CoInPaS3 in Cmcm was studied in r2SCAN, where its states at the Fermi level equals 0.22 per eV per atom.
Within r2SCAN, La2Rh12Si7 in P-6 is found to have an interband ε2 (3 eV) of 13 and an interband ε2 (5 eV) of 8.0.
lanthanum gold arsenide (La5Au2As) in Pbam was studied in r2SCAN+rVV10, where its calculated band gap equals 0.00 eV.
Within r2SCAN, intermetallic ZrTi2Pd in P4/mmm is found to have a bulk modulus of 126 GPa.
Within r2SCAN, terbium platinum silicide (TbPt2Si) in Pnma is found to have a field gradient Vzz (Si) of 1.73 ×10²¹ V/m².
WMo2Te2Se4 in P3m1 was studied in r2SCAN+rVV10, where its field gradient Vzz (W) equals -19.3 ×10²¹ V/m² and its field gradient's asymmetry (W) equals 0.00.
Within r2SCAN, Mn2RhIr6 in C2/m is found to have a largest spin moment within a sphere of 3.54 μB.
C24H24MnN2O8 in P-1 was studied in r2SCAN+rVV10, where its electrons per atom (filled shells, C 2p) equals 2.6, its band centre from the valence band top (filled shells, C 2p) equals -6.34 eV, its electrons per atom (filled shells, O 2p) equals 4.9 and its band centre from the valence band top (filled shells, O 2p) equals -5.17 eV.
SrF2(110) (Fm-3m) deposited on Cu2O(110) (Pn-3m) was studied in r2SCAN+rVV10, where its work of separation equals 0.926 J/m², its shortest distance across equals 1.86 Å and its interface dipole equals -1.89 eV.
rubidium vanadium bromide (RbVBr3) in P63/mmc was studied in r2SCAN + spin-orbit coupling, where its orbital moments (spins along c, V) equals -0.005 μB and its orbital moments (spins along b, V) equals -0.003 μB.
lutetium manganese silicide (LuMnSi) in Pnma was studied in r2SCAN, where its mean Bader basin volume (Lu) equals 15.0 Å³, its mean Bader basin volume (Mn) equals 15.3 Å³ and its mean Bader basin volume (Si) equals 23.3 Å³.
lead tin zinc sulfide (PbSn2ZnS4) in Cm was studied in PBEsol, where its bulk modulus equals 35 GPa.
Within r2SCAN, intermetallic La6MgGa2 in Immm is found to have a mean Bader basin volume (La) of 33.1 Å³, a mean Bader basin volume (Mg) of 36.4 Å³ and a mean Bader basin volume (Ga) of 31.3 Å³.
Within r2SCAN, NbSbO4 in C2/c is found to have a formation energy of -2.20 eV/atom.
intermetallic Ti3VRh4 in I4/mmm was studied in HISS, where its magnetic moment equals 0.28 μB/atom.
Sc6MoO12 in R-3 was studied in r2SCAN, where its nearest neighbours (Mo–O) equals 1.92 Å and its nearest neighbours (Sc–O) equals 2.03 Å.
N on Si's site in Ca3SiO in Imma was studied in HSE06, where its transition level above valence band (+1/0) equals 0.50 eV and its transition level below conduction band (+1/0) equals 0.09 eV.
Within r2SCAN, ordered Ba0.5Sr0.5Mg in P4/mmm is found to have a permittivity at 633 nm (ε1) of -2.6 and a permittivity at 633 nm (ε2) of 11.
Within r2SCAN+rVV10, Ce2PbAt2 in P-3m1 is found to have a hole mass (in the ab plane) of 22 m_e.
intermetallic HfZr2Ga2 in P4/mbm was studied in r2SCAN, where its log moment slope with log volume equals 4.85 and its hydrostatic bulk modulus equals 121 GPa.
Within PBE0, Ag2HgSiS4 in Pmn21 (ε_biax = -4.5% in the (001) plane, all other strains zero) is found to have an onset of strong absorption (10 per μm) of 3.768 eV, a reflectance at 589 nm of 18.59 %, a refractive index at 589 nm of 2.516, an extinction coefficient at 589 nm of 0.000, a refractive index at 193 nm of 2.800 and an extinction coefficient at 193 nm of 1.352.
A sheet of SnHgSe2 (two layers, parallel, Se over a hollow) was studied in rVV10 (remark: doubtful), where its ionization potential equals 4.65 eV.
Within TASK, magnesium cadmium zinc selenide (MgCdZnSe3) in P63mc (P = 6 GPa) is found to have an electron effective mass of 0.19 m_e.
YPd5Al2 in I4/mmm was studied in r2SCAN, where its density equals 8.87 g/cm³, its energy above competing phases equals -35 meV/atom and its states at Fermi level equals 0.24 per eV per atom.